DFT results

## amorphous Ge31Se53Te16
r²SCAN with HSE06's shift results
remark: a learned potential made the glass
refractive index at 1550 nm: 2.852